{"compound": "triclinic Se9Ta2", "space_group": "P-1", "method": "r2SCAN+rVV10", "bandgap pressure coefficient αP [meV/GPa]": -113, "computed band-gap deformation potential dE_g/d ln V [eV]": 2.09, "computed volume deformation potential of the minimum direct band gap [eV]": 2.03, "modulus of hydrostatic compression [GPa]": 18.4}
{"compound": "monoclinic C22H17N", "space_group": "C2", "method": "r2SCAN+rVV10", "bandgap pressure coefficient αP [meV/GPa]": -64.2, "computed band-gap deformation potential dE_g/d ln V [eV]": 0.78, "computed volume deformation potential of the minimum direct band gap [eV]": 0.66, "modulus of hydrostatic compression [GPa]": 12.1}
{"compound": "cubic C6Cs2N6RuZn", "space_group": "Fm-3m", "method": "DFT-r2SCAN", "bandgap pressure coefficient αP [meV/GPa]": 17.3, "computed band-gap deformation potential dE_g/d ln V [eV]": -1.07, "computed volume deformation potential of the minimum direct band gap [eV]": -1.21, "modulus of hydrostatic compression [GPa]": 61.6}
{"compound": "C2H8N2O7V2Zn2", "space_group": "P21", "method": "r2SCAN+U+rVV10", "bandgap pressure coefficient αP [meV/GPa]": -20.7, "computed band-gap deformation potential dE_g/d ln V [eV]": 0.94, "computed volume deformation potential of the minimum direct band gap [eV]": 1.44, "modulus of hydrostatic compression [GPa]": 45.3}